We ran PET-OMat-S (machine-learned potential) on Pb2TiCrO6 (space group P4/mmm) and found that its shear modulus (Hill average) is 70.95 GPa, its Young's modulus (Hill average) is 184.9 GPa, its elastic constant C11 is 217.2 GPa, its elastic constant C12 is 131.4 GPa, its elastic constant C13 is 121.2 GPa and its elastic constant C33 is 224.0 GPa.

When CdHgTe2 (space group R3m) is calculated with WC, the calculated gap between filled and empty levels is 0.000 eV.